Simulation summary

Calculations on Ca4Au3Si (space group Pmm2) with r2SCAN yield a ⟨V_Bader⟩(Ca) of 14.8 Å^3, a ⟨V_Bader⟩(Au) of 35.8 Å^3 and a ⟨V_Bader⟩(Si) of 33.1 Å^3.
With r2SCAN, we obtain for Ba5In3 (space group P4/ncc) a ⟨V_Bader⟩(Ba) of 38.2 Å^3 and a ⟨V_Bader⟩(In) of 59.0 Å^3.
With r2SCAN+U, we obtain for Ag3PuCl6 (space group R-3, rhombohedral) a ⟨V_Bader⟩(Ag) of 19.9 Å^3, a ⟨V_Bader⟩(Pu) of 20.6 Å^3 and a ⟨V_Bader⟩(Cl) of 29.7 Å^3.
With r2SCAN, we obtain for TaPd12Ga3 (space group P4/mmm, tetragonal) a ⟨V_Bader⟩(Ta) of 12.6 Å^3, a ⟨V_Bader⟩(Pd) of 15.7 Å^3 and a ⟨V_Bader⟩(Ga) of 12.2 Å^3.